With r2SCAN meta-GGA, we obtain for LiAg4Br5 (I4/m) a unit cell volume (20 atoms) of 474.0 Å³.

Calculations on SnGeSi6 (Pm, no. 6) with DFT-LDA yield a unit cell volume (8 atoms) of 170.2 Å³.

With r2SCAN meta-GGA, we obtain for Mg8CaSrGe6 (I4/mmm, no. 139) a unit cell volume of 712.2 Å³, a number of atoms in the cell of 32 and a volume per atom of 22.26 Å³.

With DFT (PBE), we obtain for bismuth arsenide (P63/mmc, no. 194) a unit cell volume of 112.0 Å³ and a number of atoms in the cell of 4.

Calculations on CdCaRbF6 (Imma, no. 74) with r2SCAN meta-GGA yield a unit cell volume (36 atoms) of 607.0 Å³ and a volume per atom of 16.86 Å³.

Calculations on rock-salt InN (Fm-3m) with MS2 yield a unit cell volume (8 atoms) of 99.96 Å³ and a volume per atom of 12.49 Å³.

Calculations on TiSiTe (P4/nmm, no. 129) with rev-vdW-DF2 yield a unit cell volume (6 atoms) of 118.6 Å³.

Calculations on Ni3Cs2C14Te4 (P6/m, no. 175) with r2SCAN meta-GGA yield a unit cell volume (23 atoms) of 428.9 Å³ and a volume per atom of 18.65 Å³.

Calculations on CrRu3 (P63/mmc) with DFT (PBEsol) yield a unit cell volume of 102.8 Å³ and a number of formula units Z of 2.

With DFT (PBEsol), we obtain for PbZrSr2O6 (Pmm2, no. 25) a unit cell volume (10 atoms) of 147.3 Å³ and a volume per atom of 14.73 Å³.

Calculations on Al4CN2O (I-42m) with BLYP yield a unit cell volume of 180.2 Å³ and a number of atoms in the cell of 16.

Calculations on Y2Li3AsP2 (R-3m, no. 166) with r2SCAN+rVV10 yield a unit cell volume (hexagonal axes) of 434.4 Å³, a number of formula units Z of 3 and a volume per atom of 18.10 Å³.

Calculations on UPt2Sn (P63/mmc) with PET-OMat-S (machine-learned potential) (remark: doubtful: it relaxed to a cell whose proportions differ from the given one's by over 8%) yield a unit cell volume (Z = 2) of 180.2 Å³ and a volume per atom of 22.53 Å³.

Calculations on Sn7GeAs8Se8 (P2, no. 3) with r2SCAN+D3(BJ) yield a unit cell volume of 692.7 Å³, a number of formula units Z of 1 and a volume per atom of 28.86 Å³.

With optB88-vdW, we obtain for AuLi2PSe4 (I-42m) a unit cell volume (16 atoms) of 380.6 Å³.

Calculations on In2AlN3 (I-4m2) with DFT (PBE) yield a unit cell volume of 168.6 Å³ and a number of formula units Z of 2.

With vdW-DF3-opt1, we obtain for Ta3AgAu (I4mm) a unit cell volume of 173.0 Å³, a number of formula units Z of 2 and a volume per atom of 17.30 Å³.

With MS-PBEl, we obtain for HgAg2SiSTe3 (Cm, no. 8) a unit cell volume (Z = 2) of 476.8 Å³.

With r2SCAN meta-GGA, we obtain for hexagonal Pd2Ge (P-62m, no. 189) a unit cell volume of 135.7 Å³ and a number of formula units Z of 3.

With r2SCAN+rVV10, we obtain for MoLuO3 (P-1, no. 2) a unit cell volume of 235.0 Å³ and a number of atoms in the cell of 20.

Calculations on Mo3WS12 (Pm, no. 6) with rVV10 yield a unit cell volume of 398.3 Å³, a number of atoms in the cell of 16 and a volume per atom of 24.89 Å³.

Calculations on Cd2ZrSc (Pm-3m, no. 221) with r2SCAN meta-GGA yield a unit cell volume of 346.4 Å³ and a number of atoms in the cell of 16.

With PET-OMat-S (machine-learned potential), we obtain for Al5Ni2Ta (I4/mmm, no. 139) a unit cell volume (Z = 2) of 224.5 Å³.

Calculations on antifluorite sodium monoxide with DFT-LDA yield a unit cell volume (12 atoms) of 159.0 Å³.